DFT results

Within r²SCAN, tetragonal BaIr2Ge5 (P4mm, no. 99) is found to have a unit cell volume (8 atoms) of 155.8 Å³ and a volume per atom of 19.48 Å³.
Within r2SCAN+rVV10, orthorhombic LiTl2ZnCl5 (Cmc2_1, no. 36) is found to have a unit cell volume of 910.8 Å³ and a number of atoms in the cell of 36.
cubic Mn2FeGe (F-43m, no. 216) was studied in r²SCAN, where its unit cell volume equals 206.1 Å³, its number of atoms in the cell equals 16 and its volume per atom equals 12.88 Å³.
rhombohedral KSmSe2 (R-3m, no. 166) was studied in HISS, where its unit cell volume (hexagonal axes) equals 372.8 Å³ and its number of formula units Z equals 3.